Simulation summary

r²SCAN+rVV10 with HSE06 band edges run on Ibam SiS2(010) on I41/amd ScVO4(101) finished: valence offset (film less substrate) = 0.30 eV, conduction offset (film less substrate) = 0.03 eV
DFT-r2SCAN run on orthorhombic HfTi2C3 in Immm finished: states at the Fermi level = 0.13 per eV per atom
DFT-r2SCAN run on RhCu6 in R-3m finished: states at the Fermi level per eV per atom of its element (Rh 4d) = 0.69, states at the Fermi level per eV per atom of its element (Cu 3d) = 0.10
r²SCAN+rVV10 run on Ag2CuRhCl6 in P1 finished: energy above hull = 10 meV/atom, cohesive energy = 3.18 eV/atom, density = 4.73 g/cm³